AuPd3Mg2 (Cmmm, orthorhombic)
functional: r2SCAN meta-GGA
root-mean-square Fermi speed ⟨v_F²⟩^(1/2): 9.48 10⁵ m/s
ωp (E ∥ a): 5.68 eV
plasma frequency ωp along b: 5.27 eV
plasma frequency along the c axis: 6.87 eV

GaCuSr2 (Amm2, orthorhombic)
functional: r2SCAN meta-GGA
root-mean-square Fermi speed ⟨v_F²⟩^(1/2): 4.57 10⁵ m/s
ωp (E ∥ a): 5.20 eV
plasma frequency ωp along b: 2.52 eV
plasma frequency along the c axis: 1.74 eV

SnNi4As3 (Imm2, orthorhombic)
functional: r2SCAN meta-GGA
root-mean-square Fermi speed ⟨v_F²⟩^(1/2): 6.25 10⁵ m/s
ωp (E ∥ a): 5.69 eV
plasma frequency ωp along b: 4.65 eV
plasma frequency along the c axis: 5.35 eV

filled skutterudite Ru4BaP12
functional: r2SCAN meta-GGA
root-mean-square Fermi speed ⟨v_F²⟩^(1/2): 2.99 10⁵ m/s